DFT results

Formula, Symmetry, Method, Remark, Result
tetragonal GeSbTa, P4/nmm, HISS, -, unit cell volume (6 atoms) 111.9 Å³
orthorhombic CdS5, Pmn21, PBE+D4, -, conventional cell volume 330.7 Å³; number of formula units Z 2; volume per atom 27.56 Å³
trigonal GaIn2Te4, P3m1, DFT-LDA, -, cell volume 224.1 Å³; number of formula units Z 1
rhombohedral BiFe2MnO6, R3, GGA-PBEsol, not the ground state, "unit cell volume (hexagonal axes, 30 atoms) 340.6 Å³; volume per atom 11.35 Å³"